DFT results

HISS run on CuGaO2 (I-42d) (remark: doubtful: it includes the strain energy of another functional's geometry) finished: relative energy E_rel (reference: P63/mmc structure) = 115.7 meV per atom